{"compound": "hexagonal scandium monosulfide (ScS)", "space_group": "P-6m2, no. 187", "method": "r²SCAN", "unit cell volume (Z = 1) [Å³]": 36.23, "volume per atom [Å³]": 18.11}